First-principles data

monoclinic Co₂Zr₂TaN₅ (space group P2₁/m) by DFT (r2SCAN) -> cell volume V (Z = 4) 437.2 Å³